At the r²SCAN+rVV10 level, LiPb2Br6 (space group Pnnm) shows an ε_2 at 3 eV excluding the intraband (Drude) term of 0.85 and an ε_2 at 5 eV excluding the intraband (Drude) term of 5.6.

At the r²SCAN+D3(BJ) level, Ce2GeCl2 (space group P-3m1) (under 8 GPa pressure) shows a total magnetic moment per atom of 0.4 Bohr magnetons per atom.

According to r2SCAN, PZT 75/25 (space group Pm) (remark: signs depend on the cell's orientation) has a piezoelectric stress constant (e31) of -2.28 C m⁻², a piezoelectric stress constant (e32) of 1.98 C m⁻², a piezoelectric stress constant (e33) of 5.02 C m⁻² and a piezoelectric stress constant (e35) of -0.19 C m⁻².

At the r2SCAN level, Pu2Pt4GaSi3 (space group P-4m2) shows a mean Bader basin volume V_Bader of Pu of 19.9 Å^3, a mean Bader basin volume V_Bader of Pt of 22.5 Å^3, a mean Bader basin volume V_Bader of Ga of 12.5 Å^3 and a mean Bader basin volume V_Bader of Si of 11.9 Å^3.

At the r2SCAN level, silver antimony selenide (space group Pnma) (constrained to the AgSbS2 lattice) shows a one-third of the trace of the high-frequency dielectric tensor of 13.55 and a n_∞ (orientational average) of 3.681.

At the r²SCAN+rVV10 level, Cs5PtAs2 (space group P6_3/mmc) shows a g(E_F) of 0.58 per eV per atom.

According to HSE06, Ni2Al (space group Cmc2_1) (under 10 GPa pressure) has a frequency of the lowest Γ-point optical mode (negative values denote imaginary frequencies) of 85.85 cm⁻¹.

According to r2SCAN, In5NSb4 (space group Cmmm) has an enthalpy of formation of 0.2 eV atom⁻¹.

At the r2SCAN level, YPd6Au6 (space group Immm) shows a DOS(E_F) (with SOC) of 0.45 per eV per atom.

According to PET-MAD-S 1.6 (machine-learned potential), Ti3WCu2 (space group P4/mmm) has a modulus of rigidity (Hill average) of 36.91 GPa, an aggregate Young's modulus Y (VRH) of 101.5 GPa, an elastic tensor component C11 of 164.7 GPa, an elastic tensor component C12 of 137.6 GPa, an elastic tensor component C13 of 117.6 GPa and an elastic tensor component C33 of 150.1 GPa.

According to r2SCAN, Br substituting for Cl in Na3CrCl6 (space group P-31c) (1 in 24) has a substitution energy of 0.5 eV.

According to r2SCAN, Sc2HfAu3 (space group Cmmm) has a C_abs/V of a small sphere in water (400–700 nm) of 25 μm²/μm³ and a C_abs/V of a small sphere in water (700–1350 nm) of 9.0 μm²/μm³.

According to HSE06, Co4NiVS8 (space group R3m) (under biaxial strain of +1% in the (0001) plane) (remark: doubtful) has a total magnetic moment per atom of 0.2 Bohr magnetons per atom.

At the r²SCAN+U+rVV10 level, Rb3LiCr2Br9 (space group P-3m1) shows a J_s of 0.19 T.

At the r2SCAN level, Ra2ScReO6 (space group Fm-3m) shows an ε_1 at 633 nm of 3.3 and an Im(ε) at 633 nm of 0.07.

At the r2SCAN level, Ba2RhAg (space group P2_1/m) shows a compression modulus of 29 GPa.

According to vdW-DF2, SiHBr3 (space group P6_3) (under 2 GPa pressure) has a calculated direct band gap of 3.974 eV.

According to PBEsol, SrMgTiPt2 (space group I-4m2) has a frequency of the lowest Γ-point optical mode (negative values denote imaginary frequencies) of 96.39 cm⁻¹.

At the rev-vdW-DF2 level, Sn3HfS3Se5 (space group P3m1) shows a median photon energy of the optical transitions of 3.803 eV.

According to r2SCAN, CuMg3O4 (space group Pm-3m) has an ε_2 at 3 eV excluding the intraband (Drude) term of 0.14 and an ε_2 at 5 eV excluding the intraband (Drude) term of 0.49.

According to PBEsol, Mg3SSe2 (space group Immm) has an optical absorption threshold at 10 per micron of 3.823 eV, a reflectance (589 nm) of 22.49 %, a refractive index at 589 nm of 2.804, an extinction coefficient k at 589 nm of 0.000, a refractive index at 193 nm of 2.194 and an extinction coefficient k at 193 nm of 2.076.

At the r²SCAN+rVV10 with HSE06 band edges level, Ca vacancy in CaGa2Se4 (space group I422) shows an acceptor level (0/-) above E_v of 0.45 eV, an acceptor level (0/-) below E_c of 2.18 eV, a double acceptor level (-/2-) above E_v of 0.64 eV and a double acceptor level (-/2-) below E_c of 1.99 eV.

At the r²SCAN+D3(BJ) level, CaO3 (space group Aea2) shows a calculated band gap E_g of 3.0 eV.

According to r2SCAN, Fe2PtGe (space group P4/mmm) has a J_s of 1.24 T and a spin polarization at E_F of -31 %.

According to HSE06, BiMn2O6 (space group P-31m) has a calculated smallest direct gap of 1.53 eV and a calculated E_g^SOC of 0.94 eV.

According to r²SCAN+rVV10, a tetragonal Sn(100)/tetragonal ZnSnAs2(110) stack, lattice match 3 has a minimum atom–atom distance between film and substrate of 2.71 Å and a dipole-induced potential shift at the interface of -0.713 eV.

According to r2SCAN, ZrIr2Zn (space group P4/mmm) has a compression modulus of 219 GPa.

According to SCAN+rVV10, Ru2NiCuAl6 (space group Amm2) has a DOS near E_F (about ±0.2 eV) of 0.445 states/eV per atom.

According to r²SCAN+rVV10, yttrium(III) iodide (space group R-3) (calculated at 300 K) has a median v_g (heat carriers, lowest-κ direction) of 0.81 km/s and a median relaxation time of heat-carrying phonons along the lowest-κ direction of 13 ps.

At the r2SCAN level, glassy Al19.5Si14Ca5.5O57.3N3.7 (remark: a learned potential made the glass) shows an ε_s of 7.83.

According to r²SCAN+rVV10, AlSiSe (space group R-3m) has a 3p-projected electron count per Al site in the occupied bands of 1.7, a 3p-projected electron count per Si site in the occupied bands of 2.9, an occupied Si 3p band center relative to the valence band maximum of -3.05 eV, a 4p-projected electron count per Se site in the occupied bands of 4.6 and an occupied Se 4p band center relative to the valence band maximum of -3.74 eV.

According to r2SCAN, AuAsSe (space group P2_1/m) (remark: doubtful) has a longest Se bond length in the first coordination shell of 3.232 Å.